Simulation summary

monoclinic Y2Ge2O7 [C2/m, #12] by PBE -> total magnetic moment 0.00 μB/formula unit
tetragonal ZnGa2GeP4 [I-4, #82] by r2SCAN -> net moment per formula unit 0.00 μB
MnFeIr6Al4 [C2/m] by LDA (remark: another spin order may be lower) -> net moment 8.36 μB/formula unit
rhombohedral CoCu3 [R-3m, #166] by PBE (remark: other calculations of this phase find no net moment) -> net magnetic moment 1.64 μB/formula unit
tetragonal FeB [I41/amd, #141] by r2SCAN -> total spin moment 2.13 μB/formula unit
monoclinic NiCu [C2/m, #12] by PBEsol -> magnetic moment 0.19 μB/formula unit
NdFe12B6 [R-3m] by r2SCAN (remark: 4f moments left out) -> net magnetic moment per formula unit 25.81 μB
monoclinic CaB2O3F2 [C2, #5] by r2SCAN -> total magnetic moment 0.00 μB per formula unit